Simulation summary

Task: estimate the PBE+D3(BJ) result for rock-salt MgS [Fm-3m] (+2% biaxial strain in the (001) plane).
Answer: hole effective mass m_h* harmonically averaged over directions 0.497 m_0, energy difference ΔE with respect to the unstrained lattice 7.692 meV atom⁻¹ and average in-plane normal stress (+ tensile, − compressive) 3.300 GPa

Q: What does MS2 give for c-BAs (-1.6% equibiaxial strain in (111))?
A: The hole effective mass m_h* harmonically averaged over directions is 0.263 m_0, the energy difference ΔE with respect to the unstrained lattice is 9.327 meV atom⁻¹ and the average in-plane normal stress (+ tensile, − compressive) is -6.735 GPa.